When S (space group Fddd) is calculated with r2SCAN+rVV10, the pressure coefficient of the band gap dE_g/dP is -225 meV/GPa, the calculated dE_g/d ln V is 1.30 eV, the calculated volume deformation potential of the minimum direct band gap is 0.50 eV and the bulk modulus is 5.8 GPa. As measured, S (orthorhombic, Fddd) has a pressure slope of the gap of -74 meV/GPa (298 K, indirect gap, up to 25 GPa, optical absorption) and a bulk modulus of 7.7 GPa.
We ran r2SCAN on HfMn2Pt3Sb3 (space group Imm2) (elements: metals) and found that its minimum site-exchange energy of two unlike atoms is 0.07 eV.
We ran CAM-B3LYP on AlB3N4 (space group P-43m) (uniaxial strain ε = -1.5% along [111]) and found that its calculated minimum vertical band gap is 8.276 eV.
We ran r2SCAN on Sc5SnS4 (space group I4/m) and found that its absorptive part of the interband relative permittivity at 3 eV is 7.6 and its absorptive part of the interband relative permittivity at 5 eV is 5.2.
When the F(O)-H(i) associate in Si2N2O (space group Cmc21) is calculated with r2SCAN, the metastable ε(+2/+1) − Ev is 2.30 eV and the metastable ε(−1/−2) − Ev is 3.78 eV.
When URhGa5 (space group P4/mmm) is calculated with PBEsol, the E_form is -0.44 eV per atom.
We ran r2SCAN+rVV10 on K4CdP2 (space group R-3m) and found that its bulk modulus B0 is 19 GPa.
When SrPt2In5 (space group Immm) is calculated with r2SCAN, the Pt 5d orbital occupancy per atom is 9.1, the occupied Pt 5d band centre relative to EF is -3.43 eV, the In 5s orbital occupancy per atom is 1.1, the occupied In 5s band centre relative to EF is -5.79 eV, the In 5p orbital occupancy per atom is 2.1 and the occupied In 5p band centre relative to EF is -3.40 eV.
We ran r2SCAN on Cu4SnP10 (space group R3m) (remark: signs depend on the cell's orientation) and found that its ionic Pockels coefficient r13 is -1.19 pm/V, its ionic Pockels coefficient r22 is 0.56 pm/V, its ionic Pockels coefficient r51 is -0.51 pm/V and its ionic Pockels coefficient r33 is 0.48 pm/V.
We ran r2SCAN+rVV10 on cubic ScF3(110) on top of tetragonal CuInSe2(110) and found that its ideal work of separation (W_sep) is 0.818 J m⁻², its shortest distance across the interface is 2.18 angstrom and its interfacial dipole energy is 1.56 eV.
We ran r2SCAN on NH4YbCl3 (space group R3) and found that its hull distance is 24 meV atom⁻¹, its E_coh is 3.53 eV per atom, its volumetric mass density is 3.19 g/cc and its spin-orbit-corrected formation energy per atom is -1.292 eV per atom.
When Eu6UO12 (space group R-3) is calculated with r2SCAN, the hull distance is 0.0 meV atom⁻¹, the E_coh is 6.06 eV per atom, the volumetric mass density is 7.89 g/cc and the spin-orbit-corrected formation energy per atom is -3.322 eV per atom.
We ran r2SCAN+U on MnCr2MoO8 (space group Cmmm) and found that its real part of the dielectric constant at a wavelength of 633 nm is 8.3 and its ε″(633 nm) is 5.3.
We ran r2SCAN on V6IrPd (space group Pm-3) and found that its absorptive part of the interband relative permittivity at 0.5 eV is 115, its absorptive part of the interband relative permittivity at 0.75 eV is 80, its absorptive part of the interband relative permittivity at 1 eV is 55, its absorptive part of the interband relative permittivity at 1.25 eV is 57, its absorptive part of the interband relative permittivity at 1.5 eV is 59 and its absorptive part of the interband relative permittivity at 2 eV is 35.
When Ag2ZnSnS4 (space group I-4) is calculated with HSE06 + spin-orbit coupling, the intrinsic Seebeck coefficient at 900 K with DOS scattering is -909 uV/K.
When RuPtAl2 (space group P4/mmm) is calculated with HSE06, the N(E) within ~0.2 eV of EF is 0.110 states/eV per atom.
When α-Al2O3 is calculated with r2SCAN, the volumetric mass density is 3.99 g/cc, the energy above the convex hull of competing phases is -313 meV atom⁻¹ and the E_coh is 6.45 eV per atom. Experiment gives it a density of 3.9 g/cm³ (Dupont fibre) and a cohesive energy of 3052 kJ/mol (α, 0 K, from formation enthalpies).
We ran HSE06 on the B(Be)-F(O) associate in wurtzite BeO (remark: B_Be–F_O(-3) can rearrange into a lower defect; B_Be–F_O(-4) can rearrange into a lower defect; B_Be–F_O(-4) may not be converged; B_Be–F_O can rearrange into a lower defect) and found that its ε(−3/−4) − Ev is 8.64 eV and its Ec − ε(−3/−4) is 0.94 eV.
When zabuyelite (Li2CO3) is calculated with r2SCAN + spin-orbit coupling, the valence-band spin splitting is 0.00 meV, the VB spin-splitting coefficient α is 0.00 eV Å, the conduction band spin-splitting energy is 0.00 meV and the k-linear conduction-band spin-splitting coefficient is 0.00 eV Å.
We ran MACE-MPA-0 (machine-learned potential) on BaMg5Ni2 (space group Immm) (remark: without LO-TO splitting) and found that its highest optical phonon frequency at Γ is 289 cm⁻¹.
When Pb2HgZnS4 (space group R3m) is calculated with r2SCAN, the E_form is -0.47 eV per atom.
When MnCo3As4 (space group P2/m) is calculated with r2SCAN, the Mn 3d orbital occupancy per atom is 5.6, the occupied Mn 3d band centre relative to EF is -3.40 eV, the Co 3d orbital occupancy per atom is 7.9, the occupied Co 3d band centre relative to EF is -2.15 eV, the As 4s orbital occupancy per atom is 1.7 and the occupied As 4s band centre relative to EF is -11.77 eV.
We ran r2SCAN on Zr2CuGe2 (space group C2/m) and found that its Fermi-level DOS projected onto Zr 4d orbitals (per eV per Zr atom) is 0.79, its Fermi-level DOS projected onto Cu 3d orbitals (per eV per Cu atom) is 0.13, its Fermi-level DOS projected onto Ge 4s orbitals (per eV per Ge atom) is 0.012 and its Fermi-level DOS projected onto Ge 4p orbitals (per eV per Ge atom) is 0.15.
When Y3Ni6Si2 (space group Im-3m) is calculated with r2SCAN, the Y 4d orbital occupancy per atom is 2.3, the occupied Y 4d band centre relative to EF is -2.52 eV, the Ni 3d orbital occupancy per atom is 8.9, the occupied Ni 3d band centre relative to EF is -2.13 eV, the Si 3p orbital occupancy per atom is 3.2 and the occupied Si 3p band centre relative to EF is -3.77 eV.
When the neutral point defect Sc(Al) in Sc3AgAl3Ge2 (space group P31m) (supercell size: 27 atoms, reference: pure elements) is calculated with PBEsol, the formation enthalpy is 0.32 eV.
We ran r2SCAN+rVV10 on C17H15NO3 (space group P-1) and found that its hull distance is 195 meV atom⁻¹, its E_coh is 5.15 eV per atom and its volumetric mass density is 1.41 g/cc.
When electrons as charge carriers in RbLiBr2 (space group Cmcm) is calculated with r2SCAN + spin-orbit coupling, the thermopower S with 1e+18 carriers/cm³ at 600 K is -460 uV/K, the thermopower S with 1e+19 carriers/cm³ at 600 K is -266 uV/K and the thermopower S with 1e+20 carriers/cm³ at 600 K is -102 uV/K.
When TaCoRuSn (space group F-43m) is calculated with r2SCAN, the Co spin moment magnitude (with SOC) is 1.65 μ_B, the Ru spin moment magnitude (with SOC) is 0.32 μ_B and the total spin mag. moment incl. SO coupling is 2.00 μB per formula unit.
When Eu3Pd2Sn2 (space group Pbcm) is calculated with r2SCAN, the Eu spin moment magnitude (with SOC) is 6.78 μ_B.
When MnCoPt2 (space group P4/mmm) is calculated with r2SCAN, the Fermi-level density of states g(EF) in the presence of SOC is 0.40 per eV per atom and the E_coh (SOC) is 4.95 eV per atom.
We ran r2SCAN on YGe (space group I41/amd) and found that its mean Bader effective charge QB of Y is 1.54 e and its mean Bader effective charge QB of Ge is -1.54 e.
We ran r2SCAN+rVV10 on a (2 0 1)-oriented AlSb surface (space group P42/mnm) and found that its surface formation energy is 0.66 J m⁻².